Calculated properties

At the r2SCAN level, the Mg-In-Al compound Mg₃InAl [Pnma] shows an Al quadrupolar coupling magnitude of 2.05 MHz and a highest-frequency Al NQR line of 0.580 MHz.
At the r²SCAN+U+rVV10 level, Cs₃KMn₂Br₈ (cesium potassium manganese bromide) [P-3m1] shows a Mn quadrupolar coupling magnitude of 25.9 MHz and a highest-frequency Mn NQR line of 7.78 MHz.
At the r2SCAN level, MgCrN₂ (magnesium chromium nitride) [P6₃/mmc] shows a Cr quadrupolar coupling magnitude of 16.1 MHz, a highest-frequency Cr NQR line of 8.77 MHz, a principal component of the electric field gradient at the nitrogen site of -1.97 ×10²¹ V/m², a (V_xx − V_yy)/V_zz at the N site of 0.07, a N quadrupolar coupling magnitude of 0.973 MHz and a highest-frequency N NQR line of 0.746 MHz.
According to r2SCAN, the Zr-Co-Sn compound ZrCo₆Sn₆ [P6/mmm] has a Co quadrupolar coupling magnitude of 59.8 MHz and a highest-frequency Co NQR line of 12.3 MHz.
At the r2SCAN level, Ce₂VO₂Se₂ [C2/m] shows an O quadrupolar coupling magnitude of 1.06 MHz, a highest-frequency O NQR line of 0.314 MHz, a principal component of the electric field gradient at the selenium site of 3.54 ×10²¹ V/m² and a (V_xx − V_yy)/V_zz at the Se site of 0.84.
At the r2SCAN level, Ta₂VPtN (tantalum vanadium platinum nitride) [P4/mmm] shows a V quadrupolar coupling magnitude of 7.12 MHz, a highest-frequency V NQR line of 1.53 MHz, a principal component of the electric field gradient at the nitrogen site of 0.56 ×10²¹ V/m², a (V_xx − V_yy)/V_zz at the N site of 0.00, a N quadrupolar coupling magnitude of 0.275 MHz and a highest-frequency N NQR line of 0.206 MHz.
According to r²SCAN+rVV10, NaGdPo2 [R-3m] has a Gd quadrupolar coupling magnitude of 11.7 MHz, a highest-frequency Gd NQR line of 5.86 MHz, a principal component of the electric field gradient at the polonium site of 0.74 ×10²¹ V/m² and a (V_xx − V_yy)/V_zz at the Po site of 0.03.
At the r²SCAN+U level, Rb₂BaPu₃O₁₂ (rubidium barium plutonium oxide) [P-1] shows a Ba quadrupolar coupling magnitude of 23.2 MHz and a highest-frequency Ba NQR line of 13.1 MHz.
At the r2SCAN level, Li₂CuNbS₄ (lithium copper niobium sulfide) [Pmn2₁] shows a Cu quadrupolar coupling magnitude of 9.64 MHz, a highest-frequency Cu NQR line of 4.83 MHz, a principal component of the electric field gradient at the niobium site of -1.65 ×10²¹ V/m², a (V_xx − V_yy)/V_zz at the Nb site of 0.88, a Nb quadrupolar coupling magnitude of 12.7 MHz and a highest-frequency Nb NQR line of 1.98 MHz.
At the r2SCAN level, D019 Zr₃Al shows an Al quadrupolar coupling magnitude of 0.396 MHz and a highest-frequency Al NQR line of 0.119 MHz.
According to r2SCAN, CoSc2IO8 [Cmmm] has a Sc quadrupolar coupling magnitude of 13.8 MHz, a highest-frequency Sc NQR line of 2.80 MHz, a principal component of the electric field gradient at the iodine site of 2.02 ×10²¹ V/m², a (V_xx − V_yy)/V_zz at the I site of 0.60, an I quadrupolar coupling magnitude of 33.7 MHz and a highest-frequency I NQR line of 9.52 MHz.
At the r2SCAN level, the Sm-Ni-Ga compound SmNiGa [Pnma] shows a Ga quadrupolar coupling magnitude of 15.4 MHz and a highest-frequency Ga NQR line of 7.70 MHz.